| Compound | Symmetry | Functional | Result |
|---|---|---|---|
| Rh6CaGe3Sb | P-6m2, No. 187 | r2SCAN meta-GGA | plasma frequency ωp 3.21 eV; rms band velocity at the Fermi level 4.50 ×10⁵ m/s; ρ0λ product 22.5 ×10⁻¹⁶ Ω m²; ωp,min 3.12 eV; largest principal plasma frequency 3.39 eV; electrical resistivity times electron mean free path (ρ·λ) for transport along the best axis 19.6 ×10⁻¹⁶ Ω m² |
| Sn3HfLa | P6_3/mmc, No. 194 | r2SCAN meta-GGA | plasma frequency ωp 2.66 eV; rms band velocity at the Fermi level 5.37 ×10⁵ m/s; ρ0λ product 40.2 ×10⁻¹⁶ Ω m²; ωp,min 2.65 eV; largest principal plasma frequency 2.67 eV; electrical resistivity times electron mean free path (ρ·λ) for transport along the best axis 36.3 ×10⁻¹⁶ Ω m² |
| GaCoLa4 | C2/c, No. 15 | r2SCAN meta-GGA | plasma frequency ωp 2.00 eV; rms band velocity at the Fermi level 2.19 ×10⁵ m/s; ρ0λ product 30.3 ×10⁻¹⁶ Ω m²; ωp,min 1.85 eV; largest principal plasma frequency 2.23 eV; electrical resistivity times electron mean free path (ρ·λ) for transport along the best axis 23.4 ×10⁻¹⁶ Ω m² |
| SnAl2Pd7 | I4/mmm, No. 139 | r2SCAN meta-GGA | plasma frequency ωp 4.46 eV; rms band velocity at the Fermi level 6.66 ×10⁵ m/s; ρ0λ product 17.7 ×10⁻¹⁶ Ω m²; ωp,min 4.26 eV; largest principal plasma frequency 4.56 eV; electrical resistivity times electron mean free path (ρ·λ) for transport along the best axis 17.6 ×10⁻¹⁶ Ω m² |
| Zn2Ag3Y3 | P-62m, No. 189 | r2SCAN meta-GGA | plasma frequency ωp 3.01 eV; rms band velocity at the Fermi level 2.77 ×10⁵ m/s; ρ0λ product 17.7 ×10⁻¹⁶ Ω m²; ωp,min 2.47 eV; largest principal plasma frequency 3.87 eV; electrical resistivity times electron mean free path (ρ·λ) for transport along the best axis 11.5 ×10⁻¹⁶ Ω m² |
| PtRuNb6 | Pm-3, No. 200 | r2SCAN meta-GGA | plasma frequency ωp 3.77 eV; rms band velocity at the Fermi level 4.07 ×10⁵ m/s; ρ0λ product 15.5 ×10⁻¹⁶ Ω m² |
| Cu2Mg2Y | I4/mmm, No. 139 | r2SCAN meta-GGA | plasma frequency ωp 6.16 eV; rms band velocity at the Fermi level 7.02 ×10⁵ m/s; ρ0λ product 9.43 ×10⁻¹⁶ Ω m²; ωp,min 6.04 eV; largest principal plasma frequency 6.23 eV; electrical resistivity times electron mean free path (ρ·λ) for transport along the best axis 8.93 ×10⁻¹⁶ Ω m² |
| Rh3Mg | I4/mmm, No. 139 | r2SCAN meta-GGA | plasma frequency ωp 4.58 eV; rms band velocity at the Fermi level 4.04 ×10⁵ m/s; ρ0λ product 10.5 ×10⁻¹⁶ Ω m²; ωp,min 3.83 eV; largest principal plasma frequency 4.91 eV; electrical resistivity times electron mean free path (ρ·λ) for transport along the best axis 10.2 ×10⁻¹⁶ Ω m² |
| Zn2TcTi3 | P4/mmm, No. 123 | r2SCAN meta-GGA | plasma frequency ωp 2.82 eV; rms band velocity at the Fermi level 2.91 ×10⁵ m/s; ρ0λ product 19.1 ×10⁻¹⁶ Ω m²; ωp,min 2.11 eV; largest principal plasma frequency 3.12 eV; electrical resistivity times electron mean free path (ρ·λ) for transport along the best axis 15.7 ×10⁻¹⁶ Ω m² |
| Al3Pt4La2 | Cmce, No. 64 | r2SCAN meta-GGA | plasma frequency ωp 2.69 eV; rms band velocity at the Fermi level 3.39 ×10⁵ m/s; ρ0λ product 25.1 ×10⁻¹⁶ Ω m²; ωp,min 2.39 eV; largest principal plasma frequency 3.13 eV; electrical resistivity times electron mean free path (ρ·λ) for transport along the best axis 17.9 ×10⁻¹⁶ Ω m² |
| Ba4Cu3O6Se | Im-3m | r2SCAN meta-GGA | plasma frequency ωp 2.29 eV; rms band velocity at the Fermi level 4.77 ×10⁵ m/s; ρ0λ product 45.5 ×10⁻¹⁶ Ω m² |
| SnAg2Sc | Pmmn, No. 59 | r2SCAN meta-GGA | plasma frequency ωp 3.53 eV; rms band velocity at the Fermi level 5.00 ×10⁵ m/s; ρ0λ product 21.1 ×10⁻¹⁶ Ω m²; ωp,min 2.80 eV; largest principal plasma frequency 4.63 eV; electrical resistivity times electron mean free path (ρ·λ) for transport along the best axis 13.6 ×10⁻¹⁶ Ω m² |